Computed values

Calculations on Sc$_2$HfZrO (No. 123) with r²SCAN yield a σ$_{abs}$/V for a small spherical nanoparticle in water at λ = 400–700 nm of 19 μm²/μm³ and a σ$_{abs}$/V for a small spherical nanoparticle in water at λ = 700–1350 nm of 5.7 μm²/μm³.
With r²SCAN, we obtain for Mg$_2$Ag$_3$Au$_4$ (No. 12) a σ$_{abs}$/V for a small spherical nanoparticle in water at λ = 400–700 nm of 27 μm²/μm³ and a σ$_{abs}$/V for a small spherical nanoparticle in water at λ = 700–1350 nm of 1.4 μm²/μm³.
Calculations on Sr2Ga5Sn (Cmcm) with r²SCAN yield a σ$_{abs}$/V for a small spherical nanoparticle in water at λ = 400–700 nm of 12 μm²/μm³ and a σ$_{abs}$/V for a small spherical nanoparticle in water at λ = 700–1350 nm of 4.4 μm²/μm³.
Calculations on YRh$_2$In$_5$ (No. 71) with r²SCAN yield a σ$_{abs}$/V for a small spherical nanoparticle in water at λ = 400–700 nm of 16 μm²/μm³ and a σ$_{abs}$/V for a small spherical nanoparticle in water at λ = 700–1350 nm of 5.4 μm²/μm³.
Calculations on ordered Mg$_{1.5}$Zn$_{0.5}$Sn (No. 72) with r²SCAN yield a σ$_{abs}$/V for a small spherical nanoparticle in water at λ = 400–700 nm of 6.2 μm²/μm³ and a σ$_{abs}$/V for a small spherical nanoparticle in water at λ = 700–1350 nm of 4.5 μm²/μm³.
Calculations on Sr$_2$Cu$_3$Zn$_5$ (No. 115) with r²SCAN yield a σ$_{abs}$/V for a small spherical nanoparticle in water at λ = 400–700 nm of 23 μm²/μm³ and a σ$_{abs}$/V for a small spherical nanoparticle in water at λ = 700–1350 nm of 3.0 μm²/μm³.
Calculations on Ta$_4$Mo$_3$ (No. 139) with r²SCAN yield a σ$_{abs}$/V for a small spherical nanoparticle in water at λ = 400–700 nm of 12 μm²/μm³ and a σ$_{abs}$/V for a small spherical nanoparticle in water at λ = 700–1350 nm of 5.4 μm²/μm³.
Calculations on La$_2$Mg$_3$Cu$_9$ (No. 21) with r²SCAN yield a σ$_{abs}$/V for a small spherical nanoparticle in water at λ = 400–700 nm of 19 μm²/μm³ and a σ$_{abs}$/V for a small spherical nanoparticle in water at λ = 700–1350 nm of 4.3 μm²/μm³.
Calculations on Y$_2$NiTe (No. 160) with r2SCAN+rVV10 yield a σ$_{abs}$/V for a small spherical nanoparticle in water at λ = 400–700 nm of 17 μm²/μm³ and a σ$_{abs}$/V for a small spherical nanoparticle in water at λ = 700–1350 nm of 8.4 μm²/μm³.
Calculations on Nb$_3$Ru$_4$Zn (No. 123) with r²SCAN yield a σ$_{abs}$/V for a small spherical nanoparticle in water at λ = 400–700 nm of 7.0 μm²/μm³ and a σ$_{abs}$/V for a small spherical nanoparticle in water at λ = 700–1350 nm of 2.7 μm²/μm³.
Calculations on Ca$_2$AuZn$_5$ (No. 63) with r²SCAN yield a σ$_{abs}$/V for a small spherical nanoparticle in water at λ = 400–700 nm of 21 μm²/μm³ and a σ$_{abs}$/V for a small spherical nanoparticle in water at λ = 700–1350 nm of 3.2 μm²/μm³.
With r²SCAN, we obtain for BaNiRhP$_2$ (No. 119) a σ$_{abs}$/V for a small spherical nanoparticle in water at λ = 400–700 nm of 22 μm²/μm³ and a σ$_{abs}$/V for a small spherical nanoparticle in water at λ = 700–1350 nm of 12 μm²/μm³.